Simulation summary

Within r2SCAN+rVV10, C14H13Cl2NO3 in P-1 is found to have a mean Bader basin volume (C) of 9.2 Å³, a mean Bader basin volume (H) of 6.2 Å³, a mean Bader basin volume (O) of 15.0 Å³, a mean Bader basin volume (N) of 13.4 Å³ and a mean Bader basin volume (Cl) of 31.4 Å³.
Within r2SCAN+rVV10, Ba2InSbTe5 in Pnma is found to have a computed Kane energy of the transition across the least direct gap of 0.68 eV.
the BaSrHfSnO6 (100) surface in No. 216 was studied in band alignment in G0W0 (on r2SCAN's bands) (remark: from the mean of two faces 1.3 eV apart; the crystal distorts in a learned potential), where its surface ionisation energy by G0W0 at the most stable face equals 6.39 eV and its surface electron affinity by G0W0 equals -0.12 eV.
Ba2PtTiO6 in No. 225 was studied in r2SCAN+rVV10, where its volume equals 12.8 Å³ per atom.
Within HSE06 hybrid DFT, In4AlP4Sb in No. 44 (under 4 GPa) is found to have a computed smallest direct gap of 1.300 eV and a median energy of the optical transitions of 4.870 eV.
Within r2SCAN meta-GGA, lithiotantite (LiTa3O8) is found to have a r2SCAN gap without the coupling of 4.17 eV.
BaCd(SO4)2 in C2/m was studied in r2SCAN meta-GGA, where its energy above hull equals 28 meV/atom, its cohesive energy equals 4.61 eV/atom and its density equals 4.05 g/cm³.
Within r2SCAN meta-GGA, Mn2Pt5Cu in No. 139 is found to have an absorption of a small sphere in water (400 to 700 nm) of 11 μm²/μm³ and an absorption of a small sphere in water (700 to 1350 nm) of 4.9 μm²/μm³.
Within r2SCAN meta-GGA, Ti3TaN4 in Pm-3m is found to have a plasma energy of 8.6 eV, a root mean square Fermi speed of 0.81 ×10⁶ m/s, a states of both spins at Fermi level of 0.42 per eV per atom, an electron phonon coupling lambda of 1.18, a transport electron phonon coupling of 1.72 and a phonon energy below which half of the transport coupling lies of 21 meV.
an indium arsenide/Hg0.125Zn0.375Cd0.5Se0.5625Te0.4375 heterostructure, strained to InAs (110) was studied in HSE06+SOC, where its hole barrier from the first layer into the second equals 0.298 eV, its computed first layer's gap equals 0.300 eV and its computed second layer's gap equals 1.14 eV.
C10H9BrClNO2 in No. 4 was studied in r2SCAN+rVV10, where its quadrupole coupling size (Br) equals 553 MHz, its highest NQR line (Br) equals 278 MHz, its field gradient Vzz (Cl) equals 34.6 ×10²¹ V/m², its field gradient's asymmetry (Cl) equals 0.01, its quadrupole coupling size (Cl) equals 68.3 MHz and its highest NQR line (Cl) equals 34.2 MHz.
La3AuAl3Ge2 in P-62m was studied in r2SCAN meta-GGA, where its electrons per atom (filled shells, Al 3p) equals 2.1, its band centre from the Fermi level (filled shells, Al 3p) equals -3.10 eV, its electrons per atom (filled shells, Ge 4s) equals 1.3, its band centre from the Fermi level (filled shells, Ge 4s) equals -8.44 eV, its electrons per atom (filled shells, Ge 4p) equals 2.8 and its band centre from the Fermi level (filled shells, Ge 4p) equals -2.38 eV.
strontium metavanadate (SrV2O6) in No. 15 was studied in r2SCAN meta-GGA, where its strongest Raman line equals 986 cm-1, its strongest Raman line percent of area equals 33, its strongest Raman line efficiency equals 250 ×10⁻⁹ per cm per sr, its total Raman efficiency equals 760 ×10⁻⁹ per cm per sr and its mean electronic permittivity equals 3.12.
Ag3Mo2O8 in Cmce was studied in r2SCAN meta-GGA, where its resistivity times mean free path along worst axis equals 843 ×10⁻¹⁶ Ω m² and its spin polarisation of current equals -99 %.
Within r2SCAN+U+rVV10, C6H12MnO14P2 in No. 2 is found to have an elastic constant (C24) of -3.7 GPa, an elastic constant (C25) of 1.0 GPa, an elastic constant (C26) of 2.8 GPa, an elastic constant (C34) of -0.4 GPa, an elastic constant (C35) of -13.6 GPa and an elastic constant (C36) of -3.2 GPa.
Ir2Ni in No. 71 was studied in SevenNet-l3i5 (machine-learned potential), where its lowest optical phonon at the zone centre (negative if imaginary) equals 107.8 cm⁻¹.
Within r2SCAN meta-GGA, Cs2HgOsF6 in No. 12 is found to have an energy above hull of 66 meV/atom, a cohesive energy of 3.74 eV/atom, a density of 5.55 g/cm³ and a formation energy with spin-orbit coupling of -2.220 eV/atom.
Within r2SCAN meta-GGA, CaMnTa2N4 in No. 63 is found to have an electrons per atom (filled shells, Mn 3d) of 5.5, a band centre from the Fermi level (filled shells, Mn 3d) of -3.29 eV, an electrons per atom (filled shells, Ta 5d) of 3.1, a band centre from the Fermi level (filled shells, Ta 5d) of -4.76 eV, an electrons per atom (filled shells, N 2p) of 4.3 and a band centre from the Fermi level (filled shells, N 2p) of -5.33 eV.
Pd3Bi2As2 in No. 14 was studied in r2SCAN meta-GGA, where its volume equals 21.5 Å³ per atom.
Within r2SCAN+rVV10, NiSe6IBr in No. 1 is found to have a volume of 26.9 Å³ per atom.
Ti3Pd4 in No. 139 was studied in HSE06 hybrid DFT, where its volume equals 15.5 Å³ per atom.
RaLa2Cr2TiO9 in No. 65 was studied in r2SCAN+U, where its mean Bader charge (Ra) equals 1.60 e, its mean Bader charge (La) equals 2.17 e, its mean Bader charge (Cr) equals 1.87 e, its mean Bader charge (Ti) equals 2.35 e and its mean Bader charge (O) equals -1.34 e.
BeSnP2 in No. 122 was studied in AMSET without the carriers' screening of phonons (r2SCAN's bands fitted to HSE06's, with spin-orbit coupling), where its share of polar phonons in the pure crystal's scattering of electrons at 600 K equals 88 %, its ratio of the best axis's peak power factor with electrons at 600 K by AMSET to the worst axis's at that doping equals 1.1, its peak power factor with electrons at 600 K by AMSET along the best axis equals 47.1 μW/(cm K²), its conductivity with 10¹⁹ electrons per cm³ at 600 K by AMSET equals 117 S/cm and its mobility with 10¹⁹ electrons per cm³ at 600 K by AMSET equals 73 cm²/(V s).
V2Ru5Ge in Pbam was studied in r2SCAN meta-GGA, where its nearest neighbours (Ru–Ge) equals 2.48 Å and its nearest neighbours (V–Ru) equals 2.48 Å.